Simulation summary

The P vacancy in chalcopyrite-type zinc silicon phosphide was studied in r2SCAN with HSE06 band edges, where its FWHM at 300 K of the luminescence from electron capture by a centre of charge +1 equals 0.28 eV.

Ti at an interstitial site in ferroelectric lithium niobate was studied in HSE06, where its zero-phonon line for hole capture in charge state +3 equals 3.73 eV, its Franck-Condon shift dFC for capture of a hole by a center of charge +3 equals 1.22 eV, its mean phonon energy ħω for hole capture at q = +3 equals 76 meV, its lower bound on the electron–phonon coupling strength (Huang–Rhys S) for hole capture at defect charge +3 equals 16.0, its classical barrier for nonradiative hole capture in charge state +3 equals 1.28 eV and its luminescence band maximum for radiative capture of a hole by the defect with charge +3 equals 2.51 eV.

cubic Rh1 Sb1 Sc1 [No. 216] was studied in r2SCAN, where its superconducting gap Δ equals 0.15 meV, its London magnetic penetration depth equals 54 nm, its superconducting coherence length equals 410 nm, its γ (with electron-phonon mass enhancement) equals 9.1 mJ/(K² mol of formula units), its density of states at the Fermi level for both spins equals 0.87 per eV per atom and its plasma frequency equals 4.4 eV.

Within HSE06, monoclinic Dy5 O12 Tc2 [No. 12] (remark: 4f levels left out) is found to have a calculated direct gap Eg^dir of 1.31 eV.

Within r2SCAN, the neutral O vacancy in monoclinic Ba1 Ge7 O24 Tm6 [No. 11] (4f site (0.05, 0.06, 0.8), under O-rich conditions) is found to have a formation energy before relaxation of 4.68 eV and a change in total magnetic moment excluding 4f moments of 0.0 μB.

Within r2SCAN+rVV10, Cu2MnGaTe4 [I-42m] is found to have a maximum phonon frequency of 215 cm-1, a mean phonon frequency of 130 cm-1, a TD derived from the average phonon frequency of 250 K, a largest frequency gap in the phonon band structure of 13 cm-1, an energy of zero-point lattice vibrations of 24.2 meV atom⁻¹ and a heat capacity per unit mass at constant volume and 298 K of 0.252 kJ/(kg K).

The Ge vacancy in tetragonal Ga2 Ge1 Mg1 N4 [No. 121] was studied in r2SCAN with HSE06 band edges (remark: further charges may be stable), where its luminescence band width at 300 K for capture of a hole by the defect with charge 0 equals 0.53 eV.

Within r2SCAN + spin-orbit coupling, Rb2Na3ReO6 [C2/m] is found to have a valence-band spin splitting of 0.00 meV, a VB spin-splitting coefficient α of 0.00 eV Å, a conduction-electron spin splitting of 0.00 meV and a conduction-band spin-splitting constant α of 0.00 eV Å.